Calculated properties

Task: estimate the DFT (r2SCAN) result for HfVCAs (space group P6₃mc).
Answer: ρλ along the worst axis 41.2 ×10⁻¹⁶ Ω m²

Q: What does DFT (r2SCAN) give for Sc₆P₅S (space group C2/m)?
A: The ρλ along the worst axis is 29.9 ×10⁻¹⁶ Ω m².

Task: estimate the r2SCAN+rVV10 result for Sb4AsTe7 (space group P-3m1).
Answer: ρλ along the worst axis 72.2 ×10⁻¹⁶ Ω m²

Q: What does DFT (r2SCAN) give for ZrCu₂Al₅ (space group I4/mmm)?
A: The ρλ along the worst axis is 31.8 ×10⁻¹⁶ Ω m².

Task: estimate the DFT (r2SCAN) result for NbMoRhIr (space group Pmmm).
Answer: ρλ along the worst axis 6.59 ×10⁻¹⁶ Ω m²

Task: estimate the DFT (r2SCAN) result for CaScCu₂Ga₂ (space group P3̄m1).
Answer: ρλ along the worst axis 20.7 ×10⁻¹⁶ Ω m²

Task: estimate the DFT (r2SCAN) result for ScTa₅C₆ (space group C2/m).
Answer: ρλ along the worst axis 13.8 ×10⁻¹⁶ Ω m²

Task: estimate the DFT (r2SCAN) result for Y₆Si₂Se₃S (space group C2/m).
Answer: ρλ along the worst axis 26.8 ×10⁻¹⁶ Ω m²